DFT results

- Cr3Si-type trimolybdenum silicide: LDA DOS near E_F (about ±0.4 eV) 0.478 states/eV per atom
- B2 NiAl (Pm-3m): PBE DOS near E_F (about ±0.4 eV) 0.431 states/eV per atom
- hexagonal Al₅Ta (P6₃22): LDA DOS near E_F (about ±0.4 eV) 0.527 states/eV per atom
- CdGe2ZnO4 (P4mm), at 3 GPa: optB88-vdW DOS near E_F (about ±0.4 eV) 0.083 states/eV per atom
- orthorhombic Ga₄Sr (Fmmm): PBEsol DOS near E_F (about ±0.4 eV) 0.237 states/eV per atom
- NiRu2Al3 (P-3m1): r²SCAN DOS near E_F (about ±0.4 eV) 0.235 states/eV per atom
- B2 CoFe (Pm-3m), neutral Fe vacancy, 32-atom cell: PW91 DOS near E_F (about ±0.4 eV) 0.690 states/eV per atom, spin polarization P close to the Fermi level -54.05 %, net spin magnetisation per cell 68.08 μB, max. atomic spin moment m_s 2.714 μB
- LaNdB8C4 (I4/mmm): LDA (remark: not the ground state) DOS near E_F (about ±0.4 eV) 0.712 states/eV per atom, spin polarization P close to the Fermi level 61.86 %, max. atomic spin moment m_s 3.100 μB, mixing enthalpy with respect to P4/mmm LaB₄C₂ and P4/mmm NdB₄C₂ -0.356 meV/atom
- trigonal Al₆Cu₂Ru (P-3m1), point defect Pd_Ru, substitution level 1/4: WC DOS near E_F (about ±0.4 eV) 0.359 states/eV per atom
- TaFe2 (Fd-3m), Nb substituting for Ta, 1 in 8: PBE DOS near E_F (about ±0.4 eV) 1.230 states/eV per atom, spin polarization P close to the Fermi level -10.65 %, net spin magnetisation per cell 18 μB, max. atomic spin moment m_s 1.296 μB
- tistarite (titanium(III) oxide): BLYP (remark: doubtful) DOS near E_F (about ±0.4 eV) 0.473 states/eV per atom
- orthorhombic HfN₃Zr₂ (Immm): revPBE DOS near E_F (about ±0.4 eV) 0.320 states/eV per atom
- rhombohedral silver tin diselenide (R-3m), point defect Ti_Sn, with 25% titanium: LDA DOS near E_F (about ±0.4 eV) 0.301 states/eV per atom
- cubic Al₃Cu (Pm-3m): PBEsol DOS near E_F (about ±0.4 eV) 0.358 states/eV per atom, G_H 39.45 GPa, VRH Young's modulus 104.6 GPa, largest normal-mode wavenumber at the simulation cell's Brillouin-zone center 339.3 cm⁻¹, Poisson's ratio (Voigt–Reuss–Hill average) 0.326, longitudinal wave speed c_L in a polycrystal 6.132 km/s
- R8 Ge (R-3), P substituting for Ge (site 2 of 2), 1 in 32: vdW-DF-C09 DOS near E_F (about ±0.4 eV) 0.187 states/eV per atom
- hexagonal MoSe₄Zr (P-6m2), point defect Sb_Se (next to 3 Zr), substitution level 1/16: r2SCAN+rVV10 DOS near E_F (about ±0.4 eV) 0.288 states/eV per atom
- Zr2TaB6 (R-3m): PBEsol DOS near E_F (about ±0.4 eV) 0.201 states/eV per atom, G_H 232.5 GPa, VRH Young's modulus 543.2 GPa, largest normal-mode wavenumber at the simulation cell's Brillouin-zone center 796.9 cm⁻¹, mixing enthalpy with respect to P6/mmm ZrB₂ and P6/mmm TaB₂ -14.17 meV/atom, Poisson's ratio (Voigt–Reuss–Hill average) 0.168
- trigonal AlAs₃InSc (P3m1), point defect Al_As⁰ (next to 3 In and 3 Sc), calculated in a cell of 24 atoms: PBEsol DOS near E_F (about ±0.4 eV) 0.348 states/eV per atom
- face-centered cubic gold: PBEsol DOS near E_F (about ±0.4 eV) 0.304 states/eV per atom, G_H 24.26 GPa, VRH Young's modulus 69.58 GPa, elastic stiffness coefficient c11 193.7 GPa, elastic stiffness coefficient c12 166.0 GPa, elastic stiffness coefficient c44 35.31 GPa [measured: shear modulus = 27.6 GPa (fcc, 293 K), Young's modulus = 74.5 GPa (polycrystal, cast), C11 = 186 GPa (fcc), C12 = 159 GPa (fcc), C44 = 42 GPa (fcc, 298 K)]
- monoclinic C₅PbSi₅Sn (Pm): LDA DOS near E_F (about ±0.4 eV) 0.178 states/eV per atom
- hexagonal S₂SbSe₂Ta (P-6m2): rev-vdW-DF2 DOS near E_F (about ±0.4 eV) 0.555 states/eV per atom
- cubic C₄Nb₃Ta (Pm-3m): PBEsol (remark: doubtful) DOS near E_F (about ±0.4 eV) 0.343 states/eV per atom
- rhombohedral TiZn₈Zr₃ (R3m), +0.75% uniaxial strain parallel to [0001]: PBEsol DOS near E_F (about ±0.4 eV) 0.994 states/eV per atom, strain energy per atom 0.264 meV/atom, σ_uniaxial (tensile > 0) 1.097 GPa
- Si3Ge2Sn (P3m1): r²SCAN DOS near E_F (about ±0.4 eV) 0.074 states/eV per atom
- PdSb2 (Pa-3): LDA (VWN) DOS near E_F (about ±0.4 eV) 0.341 states/eV per atom
- bcc iron (Im-3m): LDA DOS near E_F (about ±0.4 eV) 0.918 states/eV per atom
- orthorhombic Ge₄Hf₃Si₂ (C222): LDA (VWN) DOS near E_F (about ±0.4 eV) 0.372 states/eV per atom
- orthorhombic Mo₂NbS₈W (Pmm2): WC DOS near E_F (about ±0.4 eV) 0.289 states/eV per atom
- rock-salt indium nitride (Fm-3m): PBEsol+SOC DOS near E_F (about ±0.4 eV) 0.031 states/eV per atom
- trigonal CoNiPd (P-3m1), point defect Zn_Co, with 25% zinc: PBEsol DOS near E_F (about ±0.4 eV) 1.210 states/eV per atom, spin polarization P close to the Fermi level -59.91 %, net spin magnetisation per cell 8.438 μB, max. atomic spin moment m_s 1.813 μB
- cubic barium (Fm-3m): PBE DOS near E_F (about ±0.4 eV) 1.754 states/eV per atom, E − E_bcc 16.26 meV/atom
- B2 HgLi, point defect Au_Hg, substitution level 1/16: PBEsol DOS near E_F (about ±0.4 eV) 0.296 states/eV per atom